First-principles data

CrGeO3 (Pmma), spins ferromagnetic by rVV10 -> N(E) within ~0.2 eV of EF 0.322 states/eV per atom, maximum site-projected spin moment 3.416 μ_B
ordered In₀.₇₅Ga₀.₂₅As₀.₇₅P₀.₂₅ (P4/mmm), -2.4% biaxial strain in the (001) plane by DFT (PBEsol) -> N(E) within ~0.2 eV of EF 0.508 states/eV per atom, elastic strain energy 15.04 meV atom⁻¹, ⟨σ∥⟩ (tension positive) -4.832 GPa
Sc3AlO (Pmmm), on the lattice of Sc3InO by rev-vdW-DF2 -> N(E) within ~0.2 eV of EF 0.596 states/eV per atom
SnAgCuY₂ (Amm2), at 6 GPa by vdW-DF3-opt2 -> N(E) within ~0.2 eV of EF 0.693 states/eV per atom
(11-20)-oriented ZrBe₂ surface (P6/mmm), 9.5 Å film by r2SCAN+D3(BJ) -> N(E) within ~0.2 eV of EF 0.915 states/eV per atom
(100)-oriented W₃TiN₄ surface (Imm2), 7.1 Å film by HSE12s -> N(E) within ~0.2 eV of EF 0.289 states/eV per atom
Sc3CP (Cmcm), (110) surface, 6.6 Å film by r2SCAN meta-GGA -> N(E) within ~0.2 eV of EF 0.857 states/eV per atom
TiTa₂C₃ (I4/mmm) by vdW-DF2 -> N(E) within ~0.2 eV of EF 0.360 states/eV per atom
rock-salt TaC (Fm-3m), +1.5% shear strain between [001] and [110] by LDA (VWN) -> N(E) within ~0.2 eV of EF 0.319 states/eV per atom, mean Fermi speed 9.301 10⁵ m/s
ordered Hf₀.₅Zr₀.₅Ag, thin (110)-oriented layer, about 7 Å thick by mBEEF -> N(E) within ~0.2 eV of EF 0.795 states/eV per atom
Co₃Mo₂Si₄ (Imm2), +3.6% biaxial strain in the (001) plane by r2SCAN meta-GGA -> N(E) within ~0.2 eV of EF 0.713 states/eV per atom, ⟨σ∥⟩ (tension positive) 11.31 GPa
Zr2VGa3 (R-3m) by HSE06 hybrid DFT -> N(E) within ~0.2 eV of EF 0.374 states/eV per atom, spin polarization around the Fermi energy 8.95 %, Hill-averaged shear modulus GH 91.82 GPa, VRH Young's modulus 219.7 GPa, C11 228.2 GPa, C12 56.33 GPa
IrFeYSi₂ (I-4m2), -2% biaxial strain in the (001) plane by HSE06 hybrid DFT -> N(E) within ~0.2 eV of EF 0.294 states/eV per atom, elastic strain energy 14.51 meV atom⁻¹, ⟨σ∥⟩ (tension positive) -7.631 GPa
GaZnNiRh (F-43m), +3.6% biaxial strain in the (110) plane by DFT-LDA -> N(E) within ~0.2 eV of EF 0.426 states/eV per atom, mean Fermi speed 5.217 10⁵ m/s, elastic strain energy 23.93 meV atom⁻¹, ⟨σ∥⟩ (tension positive) 8.265 GPa
Fe7Si (I4/mmm) by SCAN+rVV10 -> N(E) within ~0.2 eV of EF 0.669 states/eV per atom, spin polarization around the Fermi energy -44.89 %, maximum site-projected spin moment 2.501 μ_B
Hf₃SSeTe₄ (P3m1), -1.6% biaxial strain in the (0001) plane by mTASK -> N(E) within ~0.2 eV of EF 0.114 states/eV per atom
ordered TiCoPdGa₀.₅Al₀.₅ (P-4m2), on the lattice of Mn2Co2Pd2GaAl by HSE03 -> N(E) within ~0.2 eV of EF 0.231 states/eV per atom, spin polarization around the Fermi energy 60.19 %, maximum site-projected spin moment 1.859 μ_B
Pb3SiC (Cm) by DFT (PBEsol) -> N(E) within ~0.2 eV of EF 0.285 states/eV per atom
PtMn₂W (P4/mmm), -0.8% uniaxial strain along [110] by DFT-LDA -> N(E) within ~0.2 eV of EF 0.951 states/eV per atom, mean Fermi speed 3.384 10⁵ m/s, spin polarization around the Fermi energy -9.04 %, maximum site-projected spin moment 0.770 μ_B, elastic strain energy 1.169 meV atom⁻¹, uniaxial tensile stress (negative in compression) -3.558 GPa
Cu3Au-type Ni₃Pt, -2% biaxial strain in the (110) plane by DFT (PBEsol) -> N(E) within ~0.2 eV of EF 1.590 states/eV per atom, mean Fermi speed 2.563 10⁵ m/s, spin polarization around the Fermi energy -59.10 %, maximum site-projected spin moment 0.701 μ_B, elastic strain energy 13.07 meV atom⁻¹, ⟨σ∥⟩ (tension positive) -9.056 GPa
Au2CuSb4 (R-3m) by DFT (PBEsol) -> N(E) within ~0.2 eV of EF 0.427 states/eV per atom
hcp Ir (P63/mmc), +1.2% biaxial strain in the (11-20) plane by r2SCAN+SOC -> N(E) within ~0.2 eV of EF 1.168 states/eV per atom, mean Fermi speed 4.949 10⁵ m/s
Zn₄PdCu₂ (I4/mmm) by r2SCAN meta-GGA -> N(E) within ~0.2 eV of EF 0.240 states/eV per atom
RuSrP (P4/nmm) by SCAN -> N(E) within ~0.2 eV of EF 0.517 states/eV per atom
Ti₂YN₃ (P-3m1), on the lattice of YHf2N3 by AM05 -> N(E) within ~0.2 eV of EF 0.407 states/eV per atom
Co₇Rh (P-6m2), +1.2% biaxial strain in the (11-20) plane by DFT (PBEsol) -> N(E) within ~0.2 eV of EF 0.939 states/eV per atom, spin polarization around the Fermi energy -48.45 %, maximum site-projected spin moment 1.764 μ_B, elastic strain energy 4.229 meV atom⁻¹, ⟨σ∥⟩ (tension positive) 5.220 GPa
SnPdPtMn (F-43m), at 4 GPa by DFT (PBEsol) -> N(E) within ~0.2 eV of EF 0.473 states/eV per atom, mean Fermi speed 6.313 10⁵ m/s, spin polarization around the Fermi energy -20.35 %, maximum site-projected spin moment 3.771 μ_B
CaFeNiSi2 (I-4m2) by r2SCAN meta-GGA -> N(E) within ~0.2 eV of EF 0.390 states/eV per atom
Nb2SSe3 (P3m1) by GFN1-xTB (tight binding) -> N(E) within ~0.2 eV of EF 1.524 states/eV per atom
TiBr2Cl (Ama2) by r2SCAN+rVV10 -> N(E) within ~0.2 eV of EF 0.348 states/eV per atom, maximum site-projected spin moment 0.003 μ_B
CdMnSc₂C (P4/mmm), on the lattice of Sc2MnAuC by r2SCAN meta-GGA (remark: doubtful) -> N(E) within ~0.2 eV of EF 0.574 states/eV per atom
(001)-oriented Cu₃Au₂Pt₂ surface (P-1), 12.3 Å film by HSE06 hybrid DFT -> N(E) within ~0.2 eV of EF 0.275 states/eV per atom